Simulation summary

Crystal  Space group  Method  Bulk modulus B0 [GPa]
Nb2CoPd intermetallic  P4/mmm  r2SCAN meta-GGA  193